Computed values

crystal  space group  case  method  remark  result
CdTiWO6  P-31c  -  PET-MAD-S 1.6 (machine-learned potential)  -  elastic constant C44 39.73 GPa; Poisson's ratio (Hill average) 0.323; longitudinal speed of sound in a polycrystal 5.514 km/s; transverse speed of sound in a polycrystal 2.818 km/s; elastic Debye temperature 409.8 K
amorphous Ge14Te46Se40  -  -  r2SCAN+rVV10  a learned potential made the glass  density 5.03 g/cm³
CoAsP  P2_1  -  r2SCAN shifted to the HSE06 gap  -  calculated onset above band gap 0.40 eV; onset of direct absorption at 10 per μm 1.16 eV; direct absorption at 589 nm 34 per μm; efficiency of an ideal solar cell 0.5 μm thick by direct absorption 10.9 %
Sc17Ti4Ta4C21  P-1  (01-1) surface  DFT (r2SCAN)  -  surface energy 2.08 J/m2
Zr3B4  Immm  -  DFT (r2SCAN)  metallic, and in good metals electrons carry most of the heat  electronic thermal conductivity by Wiedemann Franz at 300 K 36 W/(m K); bulk over shear modulus 1.16; longitudinal sound speed 8.26 km/s; transverse sound speed 5.23 km/s; mean sound speed 5.75 km/s; Debye temperature 745 K; minimum lattice thermal conductivity 2.0 W/(m K)
Ta5Rh4Pd  P4/mmm  -  DFT (r2SCAN)  -  volume 15.7 Å³/atom
Fe2ScSnO6  P1  -  r2SCAN+U  without LO-TO splitting  highest zone-center phonon frequency 666 cm-1
Rb3Li2PuF9  P-3m1  -  DFT (r2SCAN)  -  magnetisation 0.19 T